Simulation summary

r2SCAN+rVV10 shifted to the HSE06 gap gives rhombohedral HfCe3Tl3S8 in R-3m a calculated offset of the absorption onset above the band gap of 0.13 eV, an E_onset (direct absorption, α = 10/μm) of 4.12 eV, an α_dir(589 nm) of 1.0 per μm and a limiting efficiency of a 0.5-micrometre-thick solar cell based on the direct absorption spectrum of 15.0 %.
DFT (PBEsol) predicts that tetragonal In2EuO4I in P4/mmm has a frequency of the lowest Γ-point optical mode (negative values denote imaginary frequencies) of -52.83 cm⁻¹.
r2SCAN+U predicts that monoclinic W2BaO6 in C2/m (remark: the magnetic order is undecided) has a maximum on-site magnetic moment of 0.45 μB, a magnetization of 0.17 T and a magnetic energy difference ΔE = E_other − E_FM (lowest-energy other order) of 0.0 meV per magnetic atom.
hybrid DFT (HSE06) predicts that triclinic C22H18CuN10O14S4 in P-1 has a maximum magnitude of the atomic-sphere moment μ(Cu) of 0.74 μB.
r2SCAN+rVV10 predicts that monoclinic SnAcRbS3 in P2_1/m has an electron effective mass m_e* along the b direction of 0.19 m₀, an electron m* at 4° relative to the a axis of 3.8 m₀ and an effective electron mass at 4° to the ab-plane normal of 12 m₀.
DFT (r2SCAN) gives orthorhombic PbCaBa in Pnma (300 K) a cubic-to-harmonic force ratio in percent at classical thermal displacements of 20, a percentage share of four-phonon interactions in the scattering of heat-conducting phonons of 25 and a percentage contribution of tunneling to thermal conductivity of 4.
DFT (r2SCAN) gives Ta5B6 on Si(110) an interface energy of 1.43 J/m².
DFT (r2SCAN) gives orthorhombic GaCr5 in Cmmm a B/G ratio of 0.97, a v_l of 6.20 km/s, a transverse speed of sound of 4.09 km/s, a Debye sound velocity v_D of 4.47 km/s, a T_D of 562 K and a theoretical minimum κ_L of 1.4 W/mK.